With r2SCAN+rVV10, we obtain for orthorhombic CsPbBr3 [Pnma] a density of 4.92 g/cm³, an energy above competing phases of 14 meV/atom and a cohesive energy of 3.14 eV/atom. As measured, it has a density of 4.86 g/cm³ (orthorhombic).

With r2SCAN, we obtain for BaRhPd [Imma] a density of 9.22 g/cm³, an energy above competing phases of 24 meV/atom, a cohesive energy of 4.24 eV/atom and a states at Fermi level of 0.54 per eV per atom.